First-principles data

We ran PBE on Mn2PCl (R-3m) (remark: not the ground state) and found that its total spin moment per formula unit is 5.74 μB.

When TaWC2 (P63/mmc) is calculated with r2SCAN+rVV10, the net moment is 0.00 μB/formula unit.

We ran r2SCAN on orthorhombic Mg13Ni2Pb2 (Immm) and found that its magnetic moment per formula unit is 0.00 μB.

We ran r2SCAN on orthorhombic TiGe2O6 (Cmmm) and found that its total spin moment is 0.00 μB/formula unit.

We ran r2SCAN+rVV10 on hexagonal Hg11Tl (P6/mmm) and found that its total spin moment is 0.00 μB per formula unit.

When monoclinic Rb2As4O7 (C2) is calculated with r2SCAN, the total magnetic moment is 0.00 μB per formula unit.

We ran r2SCAN on orthorhombic Ca3TiOS4 (Cmcm) and found that its net magnetic moment is 0.00 μB/formula unit.

We ran r2SCAN on CrRu5Si4 (P4/mmm) (remark: not the ground state) and found that its total spin moment is 2.54 μB/formula unit.